SevenNet-0 (machine-learned potential) gives VCoIrSi3 in R3m (2 + 2 superlattice) an enthalpy of formation of -0.46 eV per atom.

DFT-r2SCAN gives the 193Ir Mössbauer spectrum of Ca2Ir3PdGa4 in P-4m2 an average Mössbauer isomer shift (IS) referenced to iridium metal of 0.71 mm/s.

DFT-r2SCAN predicts that the (111) surface of Ti2WNi in Fm-3m (no spin) has an electron work function of 3.93 eV.

r²SCAN+rVV10 gives RbCeMnSe$_{3}$ (rubidium cerium manganese selenide) in Cmcm, orthorhombic an incompressibility of 25 GPa.

r²SCAN+U predicts that AgCoRhF6 in P312 (at 600 K) has a 50% quantile of the κ$_{L}$-weighted phonon frequency distribution of 47 cm^-1 and a 90% quantile of the κ$_{L}$-weighted phonon frequency distribution of 181 cm^-1.

r²SCAN+SOC gives p-type transport in Ag$_{3}$CuIn$_{4}$Te$_{8}$ (silver copper indium telluride) in P-4, tetragonal (remark: The undoped crystal's own electrons and holes change the coefficient by 10 μV/K or more up to 10¹⁸ per cm³ at 600 K and up to 10¹⁹ at 900 K, and the second set's often at heavier doping and lower temperature too. Those values, of which some even have their sign reversed, hang on the gap, and on giving electrons and holes the same relaxation time. r2SCAN usually makes a gap too narrow. HSE06 gives these bands a gap of 0.77 eV) a thermoelectric power at 600 K and a carrier density of 1e+18 cm⁻³ of 256 uV/K, a thermoelectric power at 600 K and a carrier density of 1e+19 cm⁻³ of 350 uV/K, a thermoelectric power at 600 K and a carrier density of 1e+20 cm⁻³ of 171 uV/K and a thermoelectric power at 600 K and a carrier density of 1e+21 cm⁻³ of 59 uV/K.

r²SCAN+rVV10 predicts that Al2NbO5 in P-1 has an enthalpy of formation of -3.12 eV per atom.

r²SCAN+rVV10 predicts that GeS in P3m1, trigonal (T/K = 600) has a median v$_{g}$ of heat-carrying phonons along the κ$_{max}$ direction of 2.2 km s⁻¹ and a κ-weighted median phonon lifetime for transport along the most conductive direction of 4.5 ps.

DFT-HSE06 predicts that the (110) facet of Ti-Ni compound Ti$_{3}$Ni$_{2}$ in P4/mmm, tetragonal (thickness t = 8.4 Å) (remark: doubtful: it includes the strain energy of another functional's geometry) has a surface energy of 1.56 J m-2.

r²SCAN+rVV10 gives Pd$_{2}$TeSe$_{3}$ in C2/m, monoclinic an electric field gradient (EFG) V$_{zz}$ at tellurium nuclei of 9.62 ×10²¹ V/m² and an asymmetry parameter η of the Te EFG tensor of 0.33.

DFT-HSE06 predicts that AuCrGeSe$_{3}$ in Cmcm, orthorhombic has a high-frequency dielectric constant of 14.9, an index of refraction of 3.87, an optical birefringence of 0.351, a reflectivity below the band gap of 0.347 and an α$_{e}$ of 25.4 Å³ per formula unit.

r²SCAN+rVV10 gives Cs$_{2}$TiCl$_{2}$F$_{4}$ in C2/m, monoclinic an electric field gradient (EFG) V$_{zz}$ at cesium nuclei of -6.72 ×10²¹ V/m², an asymmetry parameter η of the Cs EFG tensor of 0.75, a Cs quadrupolar coupling constant C$_{Q}$ (absolute value) of 0.557 MHz, a highest NQR transition frequency for Cs of 0.112 MHz, an electric field gradient (EFG) V$_{zz}$ at titanium nuclei of 8.82 ×10²¹ V/m² and an asymmetry parameter η of the Ti EFG tensor of 0.19.